DFT results

Q: What does MACE-MPA-0 (machine-learned potential) give for InGaAl2P4 (space group Pm)?
A: The unit cell volume (8 atoms) is 177.8 Å³ and the volume per atom is 22.23 Å³.

Task: estimate the r²SCAN+rVV10 result for ordered Hf0.5Ti0.5Ga (space group P4/mmm).
Answer: unit cell volume (4 atoms) 66.47 Å³ and volume per atom 16.62 Å³